{"compound": "CsInNpSe3", "space_group": "P2_1/m, monoclinic", "method": "r2SCAN+rVV10", "cell volume V (Z = 2) [Å³]": 410.4}
{"compound": "Fe2CoPd", "space_group": "R3m, rhombohedral", "method": "PET-OMat-S (machine-learned potential)", "cell volume V (hexagonal axes, 12 atoms) [Å³]": 151.9}
{"compound": "NiCo5Ge3", "space_group": "P6_3/mcm, hexagonal", "method": "GGA-PBEsol", "unit cell volume [Å³]": 202.3, "number of atoms in the cell": 18}
{"compound": "Au2B2STe2Se", "space_group": "C2, monoclinic", "method": "GGA-PBEsol", "cell volume [Å³]": 318.6, "number of formula units Z": 2}